Calculated properties

r2SCAN+rVV10 predicts that sodium bromide (100) [Fm-3m] on a strontium nitride iodide (0001) [R-3m] substrate has a work of separation per unit area of 0.128 J m⁻², a smallest cross-interface atomic separation of 3.17 Å and an interfacial dipole of -0.548 eV.
r2SCAN predicts that Mg5Sn6 (space group No. 71) has a small-sphere absorption in water over the 400–700 nm range of 17 μm²/μm³ and a small-sphere absorption in water over the 700–1350 nm range of 0.60 μm²/μm³.